Computed values

rMS-RPBEl run on titanium (P6/mmm), +0.5% [0001] uniaxial strain finished: mean Fermi velocity = 2.132 10⁵ m/s, energy relative to the unstrained cell = 0.219 meV/atom, uniaxial stress, positive in tension = 1.279 GPa
PBEsol run on MgCd4Se5 (I-4), (100) facet, 9.6 Å thick finished: surface ionization energy = 5.54 eV
PBEsol run on MgRh5 (P-62m) finished: lattice constant a = 4.694 Å, lattice constant c = 4.365 Å, density = 10.74 g/cm³, mean distance to the nearest neighbour = 2.677 Å
r2SCAN run on Ir3PdAl4 (P4/mmm) finished: states at the Fermi level per eV per atom of its element (Ir 5d) = 0.34, states at the Fermi level per eV per atom of its element (Pd 4d) = 0.29, states at the Fermi level per eV per atom of its element (Al 3p) = 0.15
r2SCAN run on Y3InO (P6_3/mmc) finished: unscreened plasma energy of free electrons = 2.72 eV, least unscreened plasma energy over polarisations = 2.51 eV, lowest plasmon = 9.34 eV, sunlight absorbed by an opaque piece = 51 %, daylight through a 10 nm film = 37 %, width of hyperbolic range = 0.00 eV
PET-OMat-S (machine-learned potential) run on MgNi6As4 (P-6m2) finished: lowest optical phonon at the zone centre (negative if imaginary) = 75.23 cm⁻¹
r2SCAN run on YAuGa6 (P4/mmm) finished: states at the Fermi level per eV per atom of its element (Y 4d) = 0.28, states at the Fermi level per eV per atom of its element (Au 5d) = 0.045, states at the Fermi level per eV per atom of its element (Ga 4s) = 0.057, states at the Fermi level per eV per atom of its element (Ga 4p) = 0.13
a hydrogen-like model (on r²SCAN's band mass) run on α-lithium gallate (R-3m), Si replacing Ga (remark: a hydrogen-like estimate) finished: defect's donor level by HSE06, below the conduction-band bottom = 0.03 eV, defect's deepest level by HSE06, from the nearer band edge = 0.03 eV